r²SCAN predicts that Ti2IrGa3 in P63/mmc, hexagonal has a slope of ln(magnetic moment) vs. ln(volume) of 2.73 and a bulk modulus of 139 GPa. r²SCAN predicts that MoFe2B4 in Immm, orthorhombic has a slope of ln(magnetic moment) vs. ln(volume) of 2.36 and a bulk modulus of 260 GPa. r²SCAN gives Eu3Rh4Pb13 in Pm-3n, cubic a slope of ln(magnetic moment) vs. ln(volume) of 0.03 and a bulk modulus of 64.5 GPa. r²SCAN predicts that Mn4N3 in I4/mmm, tetragonal has a slope of ln(magnetic moment) vs. ln(volume) of 0.82 and a bulk modulus of 143 GPa.